{"compound": "cubic MgCu₂Ga", "space_group": "No. 225", "method": "r2SCAN meta-GGA", "Cu 3d PDOS at EF (states/eV/Cu atom)": 0.062, "Ga 4s PDOS at EF (states/eV/Ga atom)": 0.050, "Ga 4p PDOS at EF (states/eV/Ga atom)": 0.41}
{"compound": "tetragonal CaY₂", "space_group": "No. 139", "method": "r2SCAN meta-GGA", "Ca 3d PDOS at EF (states/eV/Ca atom)": 0.43, "Y 4d PDOS at EF (states/eV/Y atom)": 1.00}
{"compound": "Mg2GaAs", "space_group": "R-3m", "method": "r2SCAN meta-GGA", "Ga 4s PDOS at EF (states/eV/Ga atom)": 0.068, "Ga 4p PDOS at EF (states/eV/Ga atom)": 0.72, "As 4s PDOS at EF (states/eV/As atom)": 0.012, "As 4p PDOS at EF (states/eV/As atom)": 0.055}
{"compound": "cubic MgPd₂Sb", "space_group": "No. 225", "method": "r2SCAN meta-GGA", "Pd 4d PDOS at EF (states/eV/Pd atom)": 0.20, "Sb 5s PDOS at EF (states/eV/Sb atom)": 0.067, "Sb 5p PDOS at EF (states/eV/Sb atom)": 0.48}
{"compound": "MgCrIn5", "space_group": "P4/mmm", "method": "r2SCAN meta-GGA", "Cr 3d PDOS at EF (states/eV/Cr atom)": 0.47, "In 5s PDOS at EF (states/eV/In atom)": 0.13, "In 5p PDOS at EF (states/eV/In atom)": 0.28}
{"compound": "monoclinic Cu₂SeBr₃", "space_group": "No. 12", "method": "r2SCAN+rVV10", "Cu 3d PDOS at EF (states/eV/Cu atom)": 0.63, "Se 4p PDOS at EF (states/eV/Se atom)": 0.26, "Br 4p PDOS at EF (states/eV/Br atom)": 0.34}
{"compound": "orthorhombic ScNiIr", "space_group": "No. 74", "method": "r2SCAN meta-GGA", "Sc 3d PDOS at EF (states/eV/Sc atom)": 0.58, "Ni 3d PDOS at EF (states/eV/Ni atom)": 0.91, "Ir 5d PDOS at EF (states/eV/Ir atom)": 0.73}
{"compound": "GaAl", "space_group": "C2/m", "method": "r2SCAN meta-GGA", "Ga 4s PDOS at EF (states/eV/Ga atom)": 0.13, "Ga 4p PDOS at EF (states/eV/Ga atom)": 0.23, "Al 3p PDOS at EF (states/eV/Al atom)": 0.23}
{"compound": "orthorhombic LaMgPtZn₂", "space_group": "No. 44", "method": "r2SCAN meta-GGA", "La 5d PDOS at EF (states/eV/La atom)": 0.99, "La 4f PDOS at EF (states/eV/La atom)": 0.12, "Pt 5d PDOS at EF (states/eV/Pt atom)": 0.19, "Zn 3d PDOS at EF (states/eV/Zn atom)": 0.008}
{"compound": "orthorhombic La₃Sb₂Se", "space_group": "No. 70", "method": "r2SCAN+rVV10", "La 5d PDOS at EF (states/eV/La atom)": 0.49, "La 4f PDOS at EF (states/eV/La atom)": 0.084, "Sb 5s PDOS at EF (states/eV/Sb atom)": 0.002, "Sb 5p PDOS at EF (states/eV/Sb atom)": 0.081, "Se 4p PDOS at EF (states/eV/Se atom)": 0.044}
{"compound": "orthorhombic Ca₂Pd₄Ga₃", "space_group": "No. 64", "method": "r2SCAN meta-GGA", "Ca 3d PDOS at EF (states/eV/Ca atom)": 0.28, "Pd 4d PDOS at EF (states/eV/Pd atom)": 0.19, "Ga 4s PDOS at EF (states/eV/Ga atom)": 0.069, "Ga 4p PDOS at EF (states/eV/Ga atom)": 0.47}
{"compound": "Pd3PtZn", "space_group": "C2/c", "method": "r2SCAN meta-GGA", "Pd 4d PDOS at EF (states/eV/Pd atom)": 1.28, "Pt 5d PDOS at EF (states/eV/Pt atom)": 1.55, "Zn 3d PDOS at EF (states/eV/Zn atom)": 0.010}
{"compound": "Na2MnCrTe4", "space_group": "P2/m", "method": "r2SCAN+rVV10", "Mn 3d PDOS at EF (states/eV/Mn atom)": 0.31, "Cr 3d PDOS at EF (states/eV/Cr atom)": 0.11, "Te 5s PDOS at EF (states/eV/Te atom)": 0.009, "Te 5p PDOS at EF (states/eV/Te atom)": 0.41}
{"compound": "tetragonal Pd₅AgZn₄", "space_group": "No. 123", "method": "r2SCAN meta-GGA", "Pd 4d PDOS at EF (states/eV/Pd atom)": 0.12, "Ag 4d PDOS at EF (states/eV/Ag atom)": 0.054, "Zn 3d PDOS at EF (states/eV/Zn atom)": 0.006}
{"compound": "orthorhombic ordered Sr₀.₅Ca₀.₅Cu₂", "space_group": "No. 71", "method": "r2SCAN meta-GGA", "Sr 4d PDOS at EF (states/eV/Sr atom)": 0.46, "Ca 3d PDOS at EF (states/eV/Ca atom)": 0.30, "Cu 3d PDOS at EF (states/eV/Cu atom)": 0.062}
{"compound": "BaMg2In4Al", "space_group": "R-3m", "method": "r2SCAN meta-GGA", "Ba 5d PDOS at EF (states/eV/Ba atom)": 0.56, "In 5s PDOS at EF (states/eV/In atom)": 0.11, "In 5p PDOS at EF (states/eV/In atom)": 0.34, "Al 3p PDOS at EF (states/eV/Al atom)": 0.29}
{"compound": "cubic YScGaAl", "space_group": "No. 216", "method": "r2SCAN meta-GGA", "Y 4d PDOS at EF (states/eV/Y atom)": 0.46, "Sc 3d PDOS at EF (states/eV/Sc atom)": 0.63, "Ga 4s PDOS at EF (states/eV/Ga atom)": 0.055, "Ga 4p PDOS at EF (states/eV/Ga atom)": 0.13, "Al 3p PDOS at EF (states/eV/Al atom)": 0.18}
{"compound": "tetragonal GdZn₁₂", "space_group": "No. 139", "method": "r2SCAN meta-GGA", "Gd 5d PDOS at EF (states/eV/Gd atom)": 0.54, "Gd 4f PDOS at EF (states/eV/Gd atom)": 0.030, "Zn 3d PDOS at EF (states/eV/Zn atom)": 0.005}
{"compound": "orthorhombic Sr₃Ga₃Ge₂", "space_group": "No. 63", "method": "r2SCAN meta-GGA", "Sr 4d PDOS at EF (states/eV/Sr atom)": 0.39, "Ga 4s PDOS at EF (states/eV/Ga atom)": 0.034, "Ga 4p PDOS at EF (states/eV/Ga atom)": 0.29, "Ge 4s PDOS at EF (states/eV/Ge atom)": 0.029, "Ge 4p PDOS at EF (states/eV/Ge atom)": 0.12}
{"compound": "inverse perovskite Nd₃SnN", "method": "r2SCAN+rVV10", "Nd 5d PDOS at EF (states/eV/Nd atom)": 0.80, "Sn 5s PDOS at EF (states/eV/Sn atom)": 0.019, "Sn 5p PDOS at EF (states/eV/Sn atom)": 0.20, "N 2p PDOS at EF (states/eV/N atom)": 0.076}
{"compound": "monoclinic Mn₂CoPt₈", "space_group": "No. 12", "method": "r2SCAN meta-GGA", "Mn 3d PDOS at EF (states/eV/Mn atom)": 0.22, "Co 3d PDOS at EF (states/eV/Co atom)": 0.69, "Pt 5d PDOS at EF (states/eV/Pt atom)": 0.74}
{"compound": "Pt2SnGe2", "space_group": "C2/m", "method": "r2SCAN meta-GGA", "Pt 5d PDOS at EF (states/eV/Pt atom)": 0.23, "Sn 5s PDOS at EF (states/eV/Sn atom)": 0.079, "Sn 5p PDOS at EF (states/eV/Sn atom)": 0.48, "Ge 4s PDOS at EF (states/eV/Ge atom)": 0.10, "Ge 4p PDOS at EF (states/eV/Ge atom)": 0.22}
{"compound": "triclinic Co₇Al₁₂", "space_group": "No. 2", "method": "r2SCAN meta-GGA", "Co 3d PDOS at EF (states/eV/Co atom)": 0.56, "Al 3p PDOS at EF (states/eV/Al atom)": 0.13}
{"compound": "tetragonal Ca₂NiRh₃Ge₄", "space_group": "No. 115", "method": "r2SCAN meta-GGA", "Ca 3d PDOS at EF (states/eV/Ca atom)": 0.40, "Ni 3d PDOS at EF (states/eV/Ni atom)": 0.58, "Rh 4d PDOS at EF (states/eV/Rh atom)": 0.63, "Ge 4s PDOS at EF (states/eV/Ge atom)": 0.050, "Ge 4p PDOS at EF (states/eV/Ge atom)": 0.48}
{"compound": "AlCr2Se4", "space_group": "Fd-3m", "method": "r2SCAN meta-GGA", "Al 3p PDOS at EF (states/eV/Al atom)": 0.12, "Cr 3d PDOS at EF (states/eV/Cr atom)": 0.69, "Se 4p PDOS at EF (states/eV/Se atom)": 0.15}
{"compound": "tetragonal RhPt₆Al", "space_group": "No. 123", "method": "r2SCAN meta-GGA", "Rh 4d PDOS at EF (states/eV/Rh atom)": 2.05, "Pt 5d PDOS at EF (states/eV/Pt atom)": 0.99, "Al 3p PDOS at EF (states/eV/Al atom)": 0.14}
{"compound": "tetragonal Ti₂NbAs₂", "space_group": "No. 127", "method": "r2SCAN meta-GGA", "Ti 3d PDOS at EF (states/eV/Ti atom)": 0.73, "Nb 4d PDOS at EF (states/eV/Nb atom)": 1.04, "As 4s PDOS at EF (states/eV/As atom)": 0.015, "As 4p PDOS at EF (states/eV/As atom)": 0.12}
{"compound": "tetragonal Zr₂RuZn", "space_group": "No. 123", "method": "r2SCAN meta-GGA", "Zr 4d PDOS at EF (states/eV/Zr atom)": 0.44, "Ru 4d PDOS at EF (states/eV/Ru atom)": 0.19, "Zn 3d PDOS at EF (states/eV/Zn atom)": 0.007}
{"compound": "Ti3In", "space_group": "Pm-3m", "method": "r2SCAN meta-GGA", "Ti 3d PDOS at EF (states/eV/Ti atom)": 0.63, "In 5s PDOS at EF (states/eV/In atom)": 0.018, "In 5p PDOS at EF (states/eV/In atom)": 0.23}
{"compound": "SrIrSb", "space_group": "C2/m", "method": "r2SCAN+rVV10", "Sr 4d PDOS at EF (states/eV/Sr atom)": 0.13, "Ir 5d PDOS at EF (states/eV/Ir atom)": 0.37, "Sb 5s PDOS at EF (states/eV/Sb atom)": 0.020, "Sb 5p PDOS at EF (states/eV/Sb atom)": 0.27}
{"compound": "orthorhombic VFeAs₂", "space_group": "No. 26", "method": "r2SCAN meta-GGA", "V 3d PDOS at EF (states/eV/V atom)": 0.65, "Fe 3d PDOS at EF (states/eV/Fe atom)": 0.63, "As 4s PDOS at EF (states/eV/As atom)": 0.013, "As 4p PDOS at EF (states/eV/As atom)": 0.11}
{"compound": "tetragonal Ba₂LaF₈", "space_group": "No. 139", "method": "r2SCAN meta-GGA", "Ba 5d PDOS at EF (states/eV/Ba atom)": 0.018, "La 5d PDOS at EF (states/eV/La atom)": 0.029, "La 4f PDOS at EF (states/eV/La atom)": 0.011, "F 2p PDOS at EF (states/eV/F atom)": 0.66}